First-principles data

Pd2Ir2S5 (R-3m)
functional: r2SCAN+rVV10
cell volume (hexagonal axes, Z = 3): 439.8 Å³

C3 Nb1 Ta4 Ti1 (P3m1, no. 156)
functional: HISS
cell volume (9 atoms): 121.6 Å³